Calculated properties

Calculations on Tl2Cr3O12 in C2/c with r2SCAN+U yield a crystallographic density Dx of 5.91 g cm⁻³ and an energy relative to the most stable decomposition products of 87 meV atom⁻¹.
Calculations on lithium iron nitride in P-4m2 with r2SCAN meta-GGA yield a crystallographic density Dx of 3.21 g cm⁻³, an energy relative to the most stable decomposition products of 61 meV atom⁻¹ and a cohesive energy (E_coh) of 3.67 eV atom⁻¹.
Calculations on hexagonal YPdAl in P-62m with r2SCAN meta-GGA yield a crystallographic density Dx of 6.19 g cm⁻³.
Calculations on MgCoSb6 in Pmmm with r2SCAN+rVV10 yield a crystallographic density Dx of 6.33 g cm⁻³, an energy relative to the most stable decomposition products of 127 meV atom⁻¹, a cohesive energy (E_coh) of 3.00 eV atom⁻¹ and a density of states at the Fermi level of 0.18 per eV per atom.
Calculations on HfFe6Al6 in Immm with r2SCAN meta-GGA yield a crystallographic density Dx of 6.35 g cm⁻³, an energy relative to the most stable decomposition products of -15 meV atom⁻¹, a cohesive energy (E_coh) of 4.63 eV atom⁻¹ and a density of states at the Fermi level of 0.41 per eV per atom.
Calculations on HfTi4N5 in I4/m with r2SCAN meta-GGA yield a crystallographic density Dx of 7.32 g cm⁻³, an energy relative to the most stable decomposition products of 24 meV atom⁻¹, a cohesive energy (E_coh) of 6.82 eV atom⁻¹ and a density of states at the Fermi level of 0.43 per eV per atom.
Calculations on glassy Hf30.3Te3O66.7 with r2SCAN+rVV10 (remark: a learned potential made the glass) yield a dens. of 8.950 g cm⁻³, a Young modulus of 129 GPa, an avg. CN of cations of 6.20, an average bond length of 2.103 Å and a per-atom formation energy of -3.48 eV atom⁻¹.
With a learned potential, we obtain for glassy Si17.4Al9.9Ta4.6Sc3.5O60.7N3.9 a dens. of 3.297 g cm⁻³, an atomic number density of 71.588 atoms/nm³ and a cation coordination number (average) of 4.379.
With r2SCAN meta-GGA, we obtain for PtPd3 in Cmmm a crystallographic density Dx of 14.26 g cm⁻³, a mean distance to the closest neighbouring atom of 2.764 Å, an a-axis lattice constant of 5.527 Å, a lattice parameter b of 7.820 Å, a c of 2.772 Å and a shortest Pt nearest-neighbor distance of 2.764 Å.
With r2SCAN meta-GGA, we obtain for La2PdAu3 in Pmm2 (remark: elastically unstable) a crystallographic density Dx of 11.2 g cm⁻³.
With r2SCAN+U, we obtain for PbCu6O8 in Fm-3m a crystallographic density Dx of 5.99 g cm⁻³ and an energy relative to the most stable decomposition products of 22 meV atom⁻¹. When it is measured, the density is 6.1 g/cm³ (murdochite, calculated from unit cell, X-ray).
Calculations on MnGa2 in P4/mmm with r2SCAN meta-GGA yield a crystallographic density Dx of 6.60 g cm⁻³, an energy relative to the most stable decomposition products of 19 meV atom⁻¹, a cohesive energy (E_coh) of 3.13 eV atom⁻¹ and a density of states at the Fermi level of 0.50 per eV per atom.
With r2SCAN meta-GGA, we obtain for melt-quenched amorphous cobalt-zirconium (88 at.% Co and 12 at.% Zr) (remark: a learned potential made the glass) a mass density ρm of 8.53 g cm⁻³.
With r2SCAN+rVV10, we obtain for Mg5SiP2 in C2/m a crystallographic density Dx of 2.04 g cm⁻³, an energy relative to the most stable decomposition products of 42 meV atom⁻¹ and a cohesive energy (E_coh) of 3.16 eV atom⁻¹.
Calculations on glassy Si31.4Ca8.3O38.6N21.7 with r2SCAN+rVV10 (remark: a learned potential made the glass) yield a mass density ρm of 2.76 g cm⁻³.
Calculations on Mg2In2Sn2O9 in P-3c1 with r2SCAN meta-GGA yield a crystallographic density Dx of 6.16 g cm⁻³, an energy relative to the most stable decomposition products of 48 meV atom⁻¹ and a cohesive energy (E_coh) of 4.80 eV atom⁻¹.